According to MS2, Sr4Ag (Pm-3m, no. 221) has an energy of formation of -0.05 eV per atom.